DFT results

Al14 Ca12 O33 (I-4); r2SCAN; electron mass (in the ab plane) 0.54 m_e; electron mass (along c) 0.56 m_e
ZrNb2P (Cmcm); r2SCAN; electrons per atom (filled shells, Zr 4d) 3.0; band centre from the Fermi level (filled shells, Zr 4d) -1.75 eV; electrons per atom (filled shells, Nb 4d) 4.3; band centre from the Fermi level (filled shells, Nb 4d) -2.03 eV; electrons per atom (filled shells, P 3p) 3.6; band centre from the Fermi level (filled shells, P 3p) -4.56 eV
Am1 Hf1 O6 Sr1 Ti1 (F-43m); r2SCAN+U; states at the Fermi level 0.066 per eV per atom
Ba4 Mg1 O8 Sb1 (Cmmm); r2SCAN; density 6.09 g/cm³
Ga4 Sm9 (I4/m); r2SCAN; net moment without 4f moments 0.00 μB per formula unit
Fe6 Ni3 O15 Te1 (R3c); r2SCAN+U; calculated band gap 2.04 eV
Cl2 F2 Fr2 Hg1 (I4/mmm); r2SCAN+SOC; valence spin splitting 0.00 meV; valence spin splitting coefficient α 0.00 eV Å; conduction spin splitting 0.00 meV; conduction spin splitting coefficient α 0.00 eV Å
Fe3Ni3B2 (P21); r2SCAN; shear modulus 94 GPa; Young's modulus 245 GPa
Na1 Rb2 Se4 U1 (P2/m); HSE06; calculated band gap 1.79 eV
Er1 Si1 (Cmcm); r2SCAN, with faces that a learned potential relaxed and DFT didn't; formation energy of a 5 nm particle, from slabs that a learned potential relaxed and DFT didn't -0.657 eV per atom
Pd(001) on Sc2O3(110) (bixbyite structure); r2SCAN+rVV10 with HSE06 band edges; electron barrier 3.01 eV
La6OsI10 (P-1), 189Os Mössbauer spectrum; r2SCAN+rVV10; isomer shift against a source of ¹⁸⁹Ir (Os) -3.03 mm/s
Al4 Ni5 Zn1 (P4/mmm); r2SCAN; electrons per atom (filled shells, Ni 3d) 9.0; band centre from the Fermi level (filled shells, Ni 3d) -2.30 eV; electrons per atom (filled shells, Zn 3d) 10; band centre from the Fermi level (filled shells, Zn 3d) -7.52 eV; electrons per atom (filled shells, Al 3p) 2.5; band centre from the Fermi level (filled shells, Al 3p) -4.57 eV
Al1 O3 Pr1 (Pm-3m); HSE06 (remark: 4f levels left out); calculated band gap 4.34 eV
C18H12N4 (P-1), at 0.5 GPa; r2SCAN+D3(BJ); mean electron mass 1.16 m_e
Bi2 I4 O13 (P2_12_12_1); PBEsol; energy of formation -0.67 eV/atom